Calculated properties

Sc2Co5SnSi2 in P4/mbm | DFT-r2SCAN | net magnetic moment: 2.30 μB/formula unit
NdThTaSiO8 in C2 | DFT-r2SCAN (remark: 4f moments left out) | net magnetic moment: 0.00 μB/formula unit
TaRuCoNi in Pmmm | SOGGA | net magnetic moment: 0.85 μB/formula unit
Ca2HgSn in Fm-3m | DFT-r2SCAN | net magnetic moment: 0.00 μB/formula unit
Ta2CrMn3 in R-3m | DFT-PBEsol | net magnetic moment: 2.52 μB/formula unit
Co4I3Br9 in R32 | DFT-r2SCAN | net magnetic moment: 0.00 μB/formula unit
U3B2C in P3m1 | DFT-r2SCAN | net magnetic moment: 0.00 μB/formula unit
GeO(SeO4) in C2/c | DFT-r2SCAN | net magnetic moment: 0.00 μB/formula unit
LiMn2VO6 in R3 | r2SCAN+U | net magnetic moment: 8.0 μB/formula unit
MnSb2O6 in P-31m | r2SCANh | net magnetic moment: 0.00 μB/formula unit
PdTa4S8 in P63/mmc | DFT-r2SCAN | net magnetic moment: 1.23 μB/formula unit
AgBiCu2I6 in C2 | r2SCAN+rVV10 | net magnetic moment: 0.00 μB/formula unit
Sr2CoSbO6 in P-1 | DFT-r2SCAN | net magnetic moment: 0.00 μB/formula unit
delafossite AgInO2 in R-3m | r2SCAN+rVV10 | net magnetic moment: 0.00 μB/formula unit
LaV4Cu3O12 in C2/m | PBE+U (remark: another spin order may be lower) | net magnetic moment: 1.08 μB/formula unit
yttrium tribromide (YBr3) in P63/mcm | r2SCAN+rVV10 | net magnetic moment: 0.00 μB/formula unit